TaSe$_{3}$(10-1) grown on cubic CdSe(110), lattice match 2 by r2SCAN+rVV10 (remark: this method failed a lab check: work of separation) -> work of separation W$_{sep}$ 0.202 J m⁻²
Im-3m Cs(111) on P312 SrGeTeO6(11-22) by r2SCAN+rVV10 (remark: this method failed a lab check: work of separation) -> work of separation W$_{sep}$ 1.60 J m⁻²
Co$_{2}$MnAl(100) grown on AlO$_{2}$H(100) by r2SCAN+rVV10 (remark: this method failed a lab check: work of separation) -> work of separation W$_{sep}$ 0.84 J m⁻²
In(110) grown on cubic ZnS(100) by r2SCAN+rVV10 (remark: this method failed a lab check: work of separation) -> work of separation W$_{sep}$ 0.915 J m⁻²
P-3m1 SnS2(0001) on I-42d AgAlS2(110) by r2SCAN+rVV10 -> work of separation W$_{sep}$ 0.175 J m⁻², shortest interfacial contact distance 2.99 Å, interface dipole -0.247 eV
MnTe(0001) grown on GaAs(111)B by r2SCAN+rVV10 -> work of separation W$_{sep}$ 0.536 J m⁻², shortest interfacial contact distance 2.59 Å, interface dipole -0.168 eV
Pnma Bi2S3(100) on Pa-3 PtP2(110) by r2SCAN+rVV10 -> work of separation W$_{sep}$ 0.82 J m⁻², shortest interfacial contact distance 2.13 Å, interface dipole 0.00 eV
Pm-3n Nb3Te(100) on P4/nmm WO3(001) by r2SCAN+rVV10 (remark: this method failed a lab check: work of separation) -> work of separation W$_{sep}$ 2.54 J m⁻²